## ZrNb2Mo in P4/mmm
r²SCAN results
unit cell volume: 74.11 Å³
number of atoms in the cell: 4
volume per atom: 18.53 Å³

## scandium monogermanide (ScGe) in Cmcm
GAM results
cell volume V: 153.4 Å³
number of atoms in the cell: 8

## InAlSe3 in R32
PBE+D3 results
unit cell volume (hexagonal axes, Z = 6): 696.7 Å³
volume per atom: 23.22 Å³

## CaLaMg17 in R3m
r²SCAN results
volume of the unit cell (hexagonal axes, Z = 3): 1416 Å³

## YbLa2O4I in P4/mmm
PBEsol results
volume of the unit cell: 150.3 Å³
number of atoms in the cell: 8

## monoclinic disilver carbonate
r2SCAN+rVV10 results
unit cell volume: 145.0 Å³
number of atoms in the cell: 12

## Fe2Ga in P-3m1
LDA results
cell volume (3 atoms): 34.14 Å³

## ordered Mg0.25Zn0.75O in P-43m
r²SCAN results
cell volume (8 atoms): 94.74 Å³

## zirconium monosilicide (ZrSi) in Cmmm
PBEsol results
unit cell volume (4 atoms): 70.00 Å³
volume per atom: 17.50 Å³

## Th2Ag in I4/mcm
r²SCAN results
unit cell volume: 336.5 Å³
number of atoms in the cell: 12

## Co2Si in Pnma
PBE results
cell volume: 127.6 Å³
number of formula units Z: 4
volume per atom: 10.63 Å³

## C18H12AuS12 in P-1
LDA results
volume of the unit cell: 497.5 Å³
number of atoms in the cell: 43

## Ti3HSiO in Cmcm
r²SCAN results
volume of the unit cell: 266.6 Å³
number of atoms in the cell: 24

## WNb2Ge2Si4 in C2/m
PET-MAD-S 1.6 (machine-learned potential) results
cell volume: 264.2 Å³
number of formula units Z: 2

## Pb3C2Ge in P3m1
PBEsol results
cell volume: 264.5 Å³
number of atoms in the cell: 12
volume per atom: 22.04 Å³

## Ba2CaAl2P4 in C2/m
r²SCAN results
unit-cell volume (18 atoms): 451.8 Å³

## Zr3GaC in Pm-3m
PET-OMat-S (machine-learned potential) results
cell volume: 91.66 Å³
number of formula units Z: 1

## Mo2Sn3Pb in Fmm2
PET-OMat-S (machine-learned potential) results
conventional cell volume: 518.9 Å³
number of atoms in the cell: 24

## AgCdI3 in C2/m
HSE06+D3(BJ) results
cell volume V: 664.7 Å³
number of atoms in the cell: 20

## ordered MgTe0.75S0.25 in P-43m
r2SCAN+rVV10 results
conventional cell volume: 242.4 Å³
number of atoms in the cell: 8
volume per atom: 30.30 Å³

## Ca2ZrSnO6 in Pm
SevenNet-l3i5 (machine-learned potential) results
unit cell volume (Z = 1): 142.7 Å³
volume per atom: 14.27 Å³

## In2AlSb3 in I-4m2
PBE results
unit cell volume (12 atoms): 411.4 Å³
volume per atom: 34.28 Å³

## LiNbO3-type magnesium metasilicate
PBEsol results
volume of the unit cell (hexagonal axes, Z = 6): 252.6 Å³
volume per atom: 8.419 Å³

## GaAl4N2As3 in I-4m2
r²SCAN results
volume of the unit cell: 336.9 Å³
number of formula units Z: 2
volume per atom: 16.85 Å³

## orthorhombic holmium ferrite
PBE+U results
cell volume (20 atoms): 229.6 Å³

## Li2SO4·H2O in P21
r²SCAN results
cell volume: 204.8 Å³
number of formula units Z: 2

## TiV4Pt5 in P4/mmm
r²SCAN results
volume of the conventional unit cell (Z = 1): 142.3 Å³

## La3MoC3 in Cmcm
r²SCAN results
unit-cell volume: 562.5 Å³
number of atoms in the cell: 28
volume per atom: 20.09 Å³

## hexagonal Bi2Ge2Te5 in P-3m1
r2SCAN+rVV10 results
cell volume: 279.7 Å³
number of atoms in the cell: 9

## KCu4O3 in P4/mmm
PBEsol results
cell volume (8 atoms): 106.3 Å³

## CeMgNi4 in F-43m
r²SCAN results
unit cell volume (24 atoms): 337.4 Å³

## GaIn5P3As3 in P3m1
PBEsol+D3(BJ) results
unit cell volume: 300.6 Å³
number of atoms in the cell: 12
volume per atom: 25.05 Å³